Calculated properties

Task: estimate the PET-OMat-S (machine-learned potential) result for SnSiGe2 (P31m).
Answer: cell volume 311.4 Å³, number of formula units Z 3 and volume per atom 25.95 Å³